DFT results

At the r²SCAN level, Ta2OsAu(0 0 1) in P4/nmm (remark: on (001), next to Au) shows a r2SCAN H2O(g) dissociative chemisorption barrier of 1.28 eV, a ΔE‡_diss(H2O*, r²SCAN) of 1.51 eV, a H2O dissociation TS energy (r2SCAN) of 1.28 eV and an adsorption energy ΔE_ads of H2O dissociated into neighboring fragments, calculated with r2SCAN of 0.81 eV.
At the r²SCAN level, h-TiAl2(1 3 1) (remark: on (131), with the saddle 0.27 eV below the gas) shows a r2SCAN H2O(g) dissociative chemisorption barrier of 0.00 eV.